We ran PBEsol on AgAsSe in No. 62 and found that its unit cell volume (12 atoms) is 298.8 Å³. When MgNbI4 in R-3m is calculated with HSE06+D3(BJ), the unit cell volume (hexagonal axes) is 522.5 Å³, the number of atoms in the cell is 18 and the volume per atom is 29.03 Å³. We ran BEEF-vdW on Mg8Pt4Pd2ZnAu in P2/m and found that its unit cell volume is 268.1 Å³ and its number of formula units Z is 1. We ran r2SCAN on B2Ba2O6Sr in No. 166 and found that its unit cell volume (hexagonal axes) is 495.6 Å³ and its number of atoms in the cell is 33. We ran HSE06 on HRbSn in No. 11 and found that its unit cell volume (6 atoms) is 186.1 Å³. We ran RPBE on yttrium nickel borocarbide in No. 139 and found that its unit cell volume (Z = 2) is 133.7 Å³. When HfNbV2Se8 in P2/m is calculated with LDA, the unit cell volume (Z = 1) is 239.7 Å³ and the volume per atom is 19.97 Å³. We ran r2SCAN on KRhZn4 in P4/mmm and found that its unit cell volume (Z = 1) is 139.0 Å³. We ran LDA on Au3Co3InSn in No. 25 and found that its unit cell volume is 130.5 Å³ and its number of formula units Z is 1. When gallium niobate in No. 65 is calculated with HSE06, the unit cell volume (12 atoms) is 130.0 Å³ and the volume per atom is 10.84 Å³. When Ge4Pt in No. 68 is calculated with r2SCAN, the unit cell volume is 355.8 Å³ and the number of atoms in the cell is 20. We ran PBEsol on Fe2H12Li2LuY in No. 122 and found that its unit cell volume (72 atoms) is 549.4 Å³ and its volume per atom is 7.630 Å³. When MoRu3 in P63/mmc is calculated with PET-MAD-S 1.6 (machine-learned potential), the unit cell volume is 111.9 Å³, the number of formula units Z is 2 and the volume per atom is 13.99 Å³. When wolframite nickel(II) tungstate is calculated with HSE06 (remark: not the ground state), the unit cell volume is 128.4 Å³, the number of formula units Z is 2 and the volume per atom is 10.70 Å³. When HgMgPb2S2Se2 in No. 10 is calculated with HSE06, the unit cell volume is 196.2 Å³ and the number of formula units Z is 1. When Mo2NiPt4Si5 in No. 6 is calculated with r2SCAN, the unit cell volume is 175.9 Å³ and the number of atoms in the cell is 12.